DFT results

K$_{2}$O$_{6}$P$_{2}$Sr [C2/m] was studied in DFT (r2SCAN), where its electric field gradient V$_{zz}$ at K equals 0.84 ×10²¹ V/m², its η$_{Q}$(K) equals 0.24, its K quadrupolar coupling magnitude equals 1.22 MHz, its highest ν$_{NQR}$(K) equals 0.618 MHz, its electric field gradient V$_{zz}$ at Sr equals -1.87 ×10²¹ V/m² and its η$_{Q}$(Sr) equals 0.05.

Fe6GeSi [P4/mmm] was studied in DFT (r2SCAN), where its 3d orbital population per Fe atom (occupied states) equals 6.8, its iron 3d band centre (filled states only, Fermi level at zero) equals -2.67 eV, its 4s orbital population per Ge atom (occupied states) equals 1.4, its germanium 4s band centre (filled states only, Fermi level at zero) equals -10.28 eV, its 4p orbital population per Ge atom (occupied states) equals 3.3 and its germanium 4p band centre (filled states only, Fermi level at zero) equals -4.75 eV.

Ir$_{3}$Pt$_{3}$Ti$_{2}$ [Pmmm] was studied in HSE12, where its density of states N(E) averaged over approximately E$_{F}$ ± 0.4 eV equals 0.321 states/eV per atom.

Al$_{2}$As$_{2}$Cs$_{2}$S [C2/m] (at 2 GPa) was studied in hybrid DFT (HSE06) (remark: without LO-TO splitting), where its ω$_{max}$(Γ) equals 432 1/cm.

AsBi$_{2}$Sc$_{2}$Sr$_{2}$ [I4/mmm] was studied in r2SCAN+rVV10, where its 3d orbital population per Sc atom (occupied states) equals 1.8, its scandium 3d band centre (filled states only, Fermi level at zero) equals -2.71 eV, its 6s orbital population per Bi atom (occupied states) equals 1.8, its bismuth 6s band centre (filled states only, Fermi level at zero) equals -11.31 eV, its 6p orbital population per Bi atom (occupied states) equals 4.5 and its bismuth 6p band centre (filled states only, Fermi level at zero) equals -2.80 eV.

Within DFT (r2SCAN), Au$_{3}$Ir$_{3}$La$_{8}$Rh [R$\bar{3}$m] is found to have an electric field gradient V$_{zz}$ at Rh of -2.20 ×10²¹ V/m² and a η$_{Q}$(Rh) of 0.00.

Within r2SCAN with spin–orbit coupling, hole transport in CaSr$_{4}$Te$_{5}$ [I4/mmm] is found to have an absolute Seebeck coefficient S(T = 600 K) at doping level N = 1e+18 cm⁻³ of 551 μV K⁻¹, an absolute Seebeck coefficient S(T = 600 K) at doping level N = 1e+19 cm⁻³ of 354 μV K⁻¹, an absolute Seebeck coefficient S(T = 600 K) at doping level N = 1e+20 cm⁻³ of 168 μV K⁻¹ and an absolute Seebeck coefficient S(T = 600 K) at doping level N = 1e+21 cm⁻³ of 54 μV K⁻¹.

Within DFT (r2SCAN), the 99Ru Mössbauer spectrum of Sc3Mn2RuGe3 [Amm2] is found to have a ruthenium isomer shift referenced to metallic ruthenium of -0.38 mm/s, a quadrupole coupling eQV_zz at the Ru site of 0.22 mm/s, an electric field gradient V$_{zz}$ at Ru of 2.90 ×10²¹ V/m² and a η$_{Q}$(Ru) of 0.11.

Sn$_{7}$Te$_{10}$ [R$\bar{3}$m] was studied in r2SCAN+rVV10, where its λ at the reflectance dip equals 600 nm and its R$_{min}$ at the reflectivity dip equals 42 %.

Within r2SCAN+rVV10 with HSE06 band edges, Sr on Ba's site in rock-salt BaTe [Fm-3m] (in the growth that favours it most) is found to have a formation energy with the Fermi level at midgap of 0.01 eV.

Within DFT (PBE), Mn$_{2}$Ti Laves phase is found to have a spin moment per Ti atom of 0.00 μB and a spin moment per Mn atom of 0.00 μB.

AlTiZn [P$\bar{6}$m2] was studied in DFT (r2SCAN), where its minimum optical phonon frequency ω$_{min}$ at the Γ point (imaginary modes negative) equals 108.1 1/cm, its ρ$_{ab}$ (phonon-limited, 300 K) equals 52.66 μΩ cm, its phonon-limited resistivity along the c axis at 300 K equals 14.45 μΩ cm, its dimensionless electron–phonon coupling λ$_{el}$-ph equals 0.242 and its mean free path of electrons at 300 K equals 8.207 nm.